[r2SCAN] CoNi9Ga2 (P4/mmm): abs. cross section per particle volume (small sphere in water, 400–700 nm) = 15 μm²/μm³, abs. cross section per particle volume (small sphere in water, 700–1350 nm) = 3.0 μm²/μm³
[r2SCAN+SOC] Sb2Se3 (P21/m), holes (remark: The undoped crystal's own electrons and holes change the coefficient by 10 μV/K or more up to 10¹⁸ per cm³ at 600 K and up to 10¹⁹ at 900 K, and the second set's often at heavier doping and lower temperature too. Those values hang on the gap, and on giving electrons and holes the same relaxation time. r2SCAN usually makes a gap too narrow. HSE06 gives these bands a gap of 0.42 eV): Seebeck coefficient α for a doping density of 1e+19/cm³ at 900 K = 169 μV K⁻¹, Seebeck coefficient α for a doping density of 1e+20/cm³ at 900 K = 149 μV K⁻¹, Seebeck coefficient α for a doping density of 1e+21/cm³ at 900 K = 102 μV K⁻¹
[r2SCAN with HSE06 band edges] YScO2Se (P21/m), N replacing O, site 2e at 0.97 0.25 0.1, in the growth that favours it most (remark: further charges may be stable): ΔEf(q = +1) with the Fermi energy at the VBM = 1.52 eV, ΔEf(q = -1) with the Fermi energy at the VBM = 2.38 eV
[r2SCAN+rVV10] PdH2S4O14 (P21/c): palladium phonon band centre = 149 cm^-1, hydrogen phonon band centre = 1543 cm^-1, sulfur phonon band centre = 661 cm^-1, oxygen phonon band centre = 519 cm^-1
[HSE06] LaTixCr1−xO3 (x = 0.75) (Pnma), random alloy: theoretical bandgap energy = 1.99 eV
[r2SCAN] BaCaPdO3 (C2/m): mean Bader basin volume V_Bader of Ba = 22.7 Å³, mean Bader basin volume V_Bader of Ca = 12.0 Å³, mean Bader basin volume V_Bader of Pd = 16.1 Å³, mean Bader basin volume V_Bader of O = 13.5 Å³
[r2SCAN+rVV10] RbIrTe2 (R-3m): mean Bader basin volume V_Bader of Rb = 28.6 Å³, mean Bader basin volume V_Bader of Ir = 21.3 Å³, mean Bader basin volume V_Bader of Te = 32.9 Å³
[r2SCAN+rVV10] Ti2O3(SO4) (C2): theoretical density = 3.65 g/cm3, decomposition energy ΔEd (compound minus competing phases) = 72 meV/atom, cohesive energy per atom = 5.82 eV per atom